Computed values

With r2SCAN+U, we obtain for triclinic Li3MnV4O12 (P1) a V/N of 12.3 A^3/atom. With DFT-HSE06, we obtain for La2GeTe (Pmmn) a calculated energy band gap of 0.00 eV. With DFT-HSE06, we obtain for a Zr substitutional on Tb in hexagonal Tb3CuSiSe7 (P6_3) (remark: 4f levels left out) a transition level ε(0/+1) measured from the VBM of 1.56 eV and a transition level ε(0/+1) measured down from the CBM of 0.79 eV. Calculations on interstitial N in Pt3Si (C2/m) with DFT-r2SCAN yield an effective volume of one added nitrogen atom of 10.6 Å^3 and a change in total magnetization of the cell upon insertion of one N atom of 0.00 μ_B. Calculations on tetragonal Na3OsH7 (P4_2/mnm) with DFT-HSE06 yield a calculated energy band gap of 3.92 eV. Calculations on triclinic BaAg2GeTeSe3 (P1) with r2SCAN+rVV10 yield a Ge 4p PDOS per atom integrated over occupied states of 2.3, a Te 5s PDOS per atom integrated over occupied states of 1.8, a normalized first moment of the occupied Te 5s projected density of states about the VBM of -11.71 eV, a Te 5p PDOS per atom integrated over occupied states of 4.7, a normalized first moment of the occupied Te 5p projected density of states about the VBM of -3.18 eV and a Se 4p PDOS per atom integrated over occupied states of 4.8. With SCAN+rVV10, we obtain for a Mo substitutional on Mn (site 1 of 2) in tetragonal MgMn5O8 (I-4m2) (substituted fraction x = 1/10) (remark: not the ground state) a cell spin magnetic moment of 41 μ_B and a maximum local spin moment of 4.464 μ_B. Calculations on the (1 0 0) surface of monoclinic YHfZrO5Cl (P2_1/c) with r2SCAN+rVV10 yield a VBM depth below vacuum of 6.70 eV. With r2SCAN+rVV10, we obtain for monoclinic Cs2PS4 (P2_1/m) a principal component of the electric field gradient at the phosphorus site of 3.02 ×10²¹ V/m² and an EFG asymmetry parameter η at the P site of 0.77. Calculations on rhombohedral Pt2SbTe (R3m) with r2SCAN+rVV10 yield an imaginary dielectric function ε2 (interband only) at 3 eV of 12 and an imaginary dielectric function ε2 (interband only) at 5 eV of 6.0. Calculations on tetragonal HfPt5Sb (P4/mmm) with DFT-r2SCAN yield an unscreened plasma frequency of 3.17 eV, a √⟨v_F²⟩ of 4.01 ×10⁵ m/s, a ρλ of 21.3 ×10⁻¹⁶ Ω m², a smallest principal plasma frequency of 3.07 eV, a maximum plasma frequency of 3.22 eV and a resistivity scaling figure of merit ρλ for the best axis of 21.0 ×10⁻¹⁶ Ω m². Calculations on monoclinic Mg2Ag2Au (C2/m) with DFT-r2SCAN yield a ΔEf of -0.30 eV atom⁻¹. Calculations on YCrNi6 (P4/mmm) with N12 yield a magnetization M of 0.19 Bohr magnetons per atom. Calculations on orthorhombic Zr2CoSi (Pmc2_1) with DFT-r2SCAN yield a mean Bader atomic volume of zirconium of 15.0 Å^3, a mean Bader atomic volume of cobalt of 18.5 Å^3 and a mean Bader atomic volume of silicon of 21.4 Å^3. With DFT-r2SCAN, we obtain for Rh2O3(II)-type Ga2O3 an average phonon frequency of the Ga atoms of 232 1/cm and an average phonon frequency of the O atoms of 487 1/cm. With r2SCAN with HSE06 band edges, we obtain for Ti on BP(110) (remark: this method failed a lab check: a barrier's change between two contacts on one III–V crystal; this method failed a lab check: a barrier's change between two nitrides or other such compounds on Si or Ge) an n-SBH of 0.89 eV and a p-SBH of 1.06 eV.